Simulation summary

* orthorhombic Al4AsSb3 [Pmm2]: HSE06 volume of the unit cell (8 atoms) 221.0 Å³
* HgAl2C2 [P-3m1]: LDA volume of the unit cell (Z = 1) 63.08 Å³
* cubic RbAu [Fm-3m]: r2SCAN volume of the unit cell 337.0 Å³, number of atoms in the cell 8
* monoclinic In3Ga3Al2N8 [Pm]: PBE volume of the unit cell 206.4 Å³, number of atoms in the cell 16, volume per atom 12.90 Å³
* tetragonal Co8Rh [I4/mmm]: r2SCAN volume of the unit cell (Z = 2) 203.0 Å³
* monoclinic Y6AgSe5 [C2/m]: r2SCAN volume of the unit cell (24 atoms) 585.1 Å³
* half-Heusler TiNiSn: PW91 volume of the unit cell (Z = 4) 211.0 Å³
* tetragonal AgAl3As2Se2 [P-4m2]: r2SCAN+rVV10 volume of the unit cell (Z = 1) 188.3 Å³, volume per atom 23.54 Å³
* trigonal Hf2TaW2N5 [P3m1]: OFR2 volume of the unit cell (10 atoms) 108.7 Å³
* orthorhombic MgRhZn [Imma]: r2SCAN volume of the unit cell 187.1 Å³, number of formula units Z 4
* monoclinic SnGeSi [Cm]: optB88-vdW volume of the unit cell 643.2 Å³, number of atoms in the cell 24
* monoclinic TiVPd4 [C2/m]: PBEsol volume of the unit cell 171.3 Å³, number of atoms in the cell 12
* rhombohedral Cd2AlIn3S8 [R-3m]: PBEsol volume of the unit cell (hexagonal axes) 919.2 Å³, number of formula units Z 3
* cubic Fe2In2O7 [Fd-3m]: r2SCAN volume of the unit cell 899.4 Å³, number of atoms in the cell 88
* ScPt2Zn [Fm-3m]: r2SCAN volume of the unit cell 253.6 Å³, number of formula units Z 4, volume per atom 15.85 Å³
* hexagonal Ag2Cu [P6_3/mmc]: PBEsol volume of the unit cell (Z = 2) 90.21 Å³